According to PET-MAD-S 1.6 (machine-learned potential), In₂Ga₂Sb₃As [No. 25] has a cell volume V of 241.7 Å³ and a number of atoms in the cell of 8.

According to r2SCAN, Fe3Co4Si [P4/mmm] has a volume of the unit cell of 89.61 Å³ and a number of atoms in the cell of 8.

According to PBE, Ti₂CN [No. 164] has a unit cell volume (Z = 1) of 39.80 Å³.

At the r2SCAN level, intermetallic BaAg₂Ga₃ [No. 191] shows a unit cell volume (Z = 1) of 128.7 Å³.

At the r2SCAN level, WMo₂BC [No. 63] shows a unit cell volume (Z = 4) of 232.2 Å³ and a volume per atom of 11.61 Å³.

According to PET-OMAD-S (machine-learned potential), niobium tungsten silicide (NbW₂Si₆) [No. 21] has a cell volume (18 atoms) of 245.5 Å³.

According to Stillinger-Weber (force field), cadmium mercury telluride (CdHg₂Te₃) [No. 119] has a unit cell volume of 405.5 Å³ and a number of atoms in the cell of 12.

At the PBEsol level, intermetallic NbMn₈Co₃ [No. 156] shows a unit cell volume (12 atoms) of 133.7 Å³.